Within DD-RSH-CAM, the point defect Sn_Bi in Bi1 Sc1 Te3 (space group R3m, No. 160) is found to have a transition level above valence band (0/-1) of 0.00 eV and a transition level below conduction band (0/-1) of 1.24 eV.
The point defect Be_Si in Be1 Cu2 S4 Si1 (space group I-42m, No. 121) was studied in DD-RSH-CAM (remark: further charges may be stable), where its transition level above valence band (0/-1) equals 0.99 eV, its transition level below conduction band (0/-1) equals 2.30 eV, its transition level above valence band (-1/-2) equals 1.31 eV and its transition level below conduction band (-1/-2) equals 1.98 eV.